compound	symmetry	method	result	experiment
Na6O(PO4)Br	F-43m	r2SCAN meta-GGA	energy above hull 18 meV/atom; cohesive energy 3.99 eV/atom; density 2.65 g/cm³	-
SnTeS4	P2/m	r2SCAN+rVV10	energy above hull 57 meV/atom; cohesive energy 3.25 eV/atom; density 4.33 g/cm³; formation energy with spin-orbit coupling -0.193 eV/atom	-
CH4O7P2Pu	P-1	r2SCAN+rVV10	energy above hull 67 meV/atom; cohesive energy 5.08 eV/atom; density 4.50 g/cm³; formation energy with spin-orbit coupling -1.905 eV/atom	-
MgAl2O4	R3m	r2SCAN meta-GGA	energy above hull 16 meV/atom; cohesive energy 6.13 eV/atom; density 3.58 g/cm³	MgAl2O4 (Fd-3m): cohesive energy = 6.101 eV per atom, density = 3.57 g/cm³
MgP2O6	C2/c	r2SCAN meta-GGA	energy above hull 0.0 meV/atom; cohesive energy 5.43 eV/atom; density 2.86 g/cm³	MgP2O6 (amorphous): density = 2.43 g/cm³ (melt-quenched glass)
TlYSiS4	P212121	r2SCAN+rVV10	energy above hull 0.0 meV/atom; cohesive energy 4.77 eV/atom; density 4.39 g/cm³; formation energy with spin-orbit coupling -1.341 eV/atom	-
ordered Na2Se0.5S0.5	I41/amd	r2SCAN+rVV10	energy above hull 3 meV/atom; cohesive energy 2.98 eV/atom; density 2.33 g/cm³	-
Ca2AgO3	C2/m	r2SCAN meta-GGA	energy above hull 39 meV/atom; cohesive energy 4.78 eV/atom; density 4.85 g/cm³	-